DFT (r2SCAN) predicts that KO2Sb (#15) has a unit cell volume of 301.5 Å³ and a number of formula units Z of 4.
r2SCAN+rVV10 gives CaBaTi2O6 (P4mm) a conventional cell volume of 120.5 Å³ and a number of atoms in the cell of 10.
AM05 gives O8Sn3Zn2 (#12) a volume of the unit cell of 324.9 Å³, a number of atoms in the cell of 26 and a volume per atom of 12.50 Å³.
DFT-PBEsol predicts that BaMg2Sb2 (#164) has a cell volume V of 158.2 Å³, a number of formula units Z of 1 and a volume per atom of 31.64 Å³.
MACE-MPA-0 (machine-learned potential) gives Ge3Hf4Mo (#140) a cell volume (Z = 4) of 576.4 Å³.
PET-OMat-S (machine-learned potential) predicts that C3MoTi2 (#62) has a unit cell volume of 245.3 Å³, a number of atoms in the cell of 24 and a volume per atom of 10.22 Å³.
DFT-PBE predicts that LiO2Sb (#166) has a cell volume (hexagonal axes) of 154.7 Å³ and a number of formula units Z of 3.
PET-OMat-S (machine-learned potential) gives SnSi2 (Cm) a unit-cell volume (24 atoms) of 602.0 Å³.
DFT (r2SCAN) predicts that InNa3O8V2 (#12) has a unit cell volume (Z = 2) of 370.2 Å³ and a volume per atom of 13.22 Å³.
r2SCAN+rVV10 gives Cd3PCl3 (Pm-3m) a volume of the unit cell of 159.4 Å³, a number of formula units Z of 1 and a volume per atom of 22.77 Å³.
r2SCAN+rVV10 predicts that As4Cs2Sb3Tl (#19) has a conventional cell volume of 1491 Å³ and a number of atoms in the cell of 40.
hybrid DFT (HSE06) gives H4MgNa2 (#139) a unit-cell volume of 172.5 Å³ and a number of formula units Z of 2.